{"formula": "ScMnO3", "sg": "P63/mmc", "xc": "PBEsol", "unit cell volume [Å³]": 109.1, "number of formula units Z": 2}
{"formula": "PdIrO₄", "sg": "P2/m", "xc": "r²SCAN", "unit cell volume (6 atoms) [Å³]": 64.08, "volume per atom [Å³]": 10.68}